First-principles data

compound; space group; case; theory; result
Hg2ZnTe3; I-4m2, #119; -; PBEsol; bulk modulus B0 44 GPa
Cs2HfF6; P-3m1; -; r²SCAN; "high-frequency relative permittivity 2.23; min ω_opt(Γ) 56 cm^-1; highest zone-centre phonon wavenumber with the longitudinal-optical (LO) correction 581 cm^-1"
PtB (platinum monoboride); I4/mmm, #139; -; PBE; "shear elastic modulus 72 GPa; elastic modulus (E) 192 GPa"
AgBe2InTe4; I-4, #82; H_i; the study of a defect (r²SCAN, against HSE06's band edges); "defect formation energy (DFE) with EF at the center of the band gap, under defect-favoring growth conditions 1.88 eV; formation energy of H_i⁺ at the VBM 1.07 eV"
magnesium aluminate spinel; -; -; DD-r²SCANH; calculated bandgap energy 9.29 eV
SrLaScO4; Cmcm, #63; -; r²SCAN; atomic volume 15.1 A^3/atom
LiCa2AuP2; P-6m2; -; r²SCAN+rVV10; "mass per unit volume 4.82 g/cm³; decomposition energy (negative if stable) 26 meV per atom; E_coh per atom 3.91 eV atom⁻¹"
CoIBr; I2_12_12_1, #24; -; r²SCANh; calculated bandgap energy 2.99 eV